LiNO3 [R-3c, #167] by HSE06 hybrid DFT -> conventional cell volume (hexagonal axes, 30 atoms) 291.6 Å³, volume per atom 9.720 Å³
C2H4N4 [Cc] by r2SCAN meta-GGA -> unit cell volume (Z = 4) 410.8 Å³, volume per atom 10.27 Å³